Calculated properties

RuIn2 (space group P4/mmm) by PBEsol -> wavenumber of the lowest-lying optical phonon at the Brillouin zone centre (negative if imaginary) 94.11 cm-1, ab-plane electron-phonon resistivity at 300 K 5.638 uOhm cm, phonon contribution to the c-axis resistivity at 300 K 10.57 uOhm cm, electron-phonon mass enhancement parameter λ 0.219, mean free path of electrons at 300 K 18.33 nm
Br2Cs (space group C2/m) by PBEsol -> wavenumber of the lowest-lying optical phonon at the Brillouin zone centre (negative if imaginary) 14.73 cm-1, average ε_∞ 3.759, long-wavelength refractive index n_∞ averaged over polarisation directions 1.939
CuSnBi (space group F-43m) by PET-OMat-S (machine-learned potential) -> wavenumber of the lowest-lying optical phonon at the Brillouin zone centre (negative if imaginary) 68.72 cm-1
HfN2OTi (space group I4mm), -1.6% biaxial strain in the (110) plane by BLYP+U -> wavenumber of the lowest-lying optical phonon at the Brillouin zone centre (negative if imaginary) 168.6 cm-1, average ε_∞ 6.568, long-wavelength refractive index n_∞ averaged over polarisation directions 2.563
L12 InPt3 (space group Pm-3m), -0.8% biaxial strain in the (111) plane by PET-OMAD-S (machine-learned potential) -> wavenumber of the lowest-lying optical phonon at the Brillouin zone centre (negative if imaginary) 107.4 cm-1
CdLaMg4 (space group P4/mmm) by AM05 -> wavenumber of the lowest-lying optical phonon at the Brillouin zone centre (negative if imaginary) 63.77 cm-1
beta-beryllium oxide by PBEsol -> wavenumber of the lowest-lying optical phonon at the Brillouin zone centre (negative if imaginary) 180.3 cm-1, average ε_∞ 3.049, long-wavelength refractive index n_∞ averaged over polarisation directions 1.746, extraordinary minus ordinary refractive index -0.015; vs experiment: BeO (P63mc): electronic permittivity = 2.9 (from n squared); BeO (bromellite, P63mc): size of the birefringence = 0.015 (at 589 nm); BeO (hexagonal, P63mc): refractive index = 1.719 (293 K)
Mo2SSe7Sn2 (space group P3m1) by r2SCAN+rVV10 -> wavenumber of the lowest-lying optical phonon at the Brillouin zone centre (negative if imaginary) -33.54 cm-1
CuC2N3 (space group Cmcm), -1% biaxial strain in the (001) plane by r2SCAN+D3(BJ) (remark: doubtful: two programs disagree under rVV10) -> wavenumber of the lowest-lying optical phonon at the Brillouin zone centre (negative if imaginary) 10.90 cm-1
Zn4SSe3 (space group I-42m), +2% uniaxial strain along [001], other dimensions held by r2SCAN -> wavenumber of the lowest-lying optical phonon at the Brillouin zone centre (negative if imaginary) 76.76 cm-1, average ε_∞ 6.180, long-wavelength refractive index n_∞ averaged over polarisation directions 2.486
GePt6Si (space group I-42m) by PBEsol -> wavenumber of the lowest-lying optical phonon at the Brillouin zone centre (negative if imaginary) -52.79 cm-1
Ga5LaPd (space group P4/mmm) by PET-OMAD-S (machine-learned potential) -> wavenumber of the lowest-lying optical phonon at the Brillouin zone centre (negative if imaginary) 55.99 cm-1